First-principles data

r2SCAN predicts that NaSO₂ (space group #13) has a nearest neighbours (S–O) of 1.51 Å and a nearest neighbours (Na–O) of 2.33 Å.
r2SCAN+rVV10 predicts that Sr3Sb2O (space group Pbam) has a nearest neighbours (Sr–O) of 2.38 Å and a nearest neighbours (Sb–Sb) of 2.85 Å.
r2SCAN gives triclinic EuMo₆S₈ a nearest neighbours (Mo–S) of 2.39 Å and a nearest neighbours (Eu–S) of 2.81 Å.
r2SCAN gives K3HF2 (space group Immm) a nearest neighbours (K–F) of 2.65 Å and a nearest neighbours (K–H) of 2.70 Å.